Calculated properties

At the r2SCAN+rVV10 level, K4PaPu3S8 (R-3m, no. 166) shows a calculated band gap in the semiconducting spin channel of 3.28 eV. At the r²SCAN level, Rb2CuMgF6 (P4/mmm, no. 123) shows a calculated band gap in the semiconducting spin channel of 5.05 eV.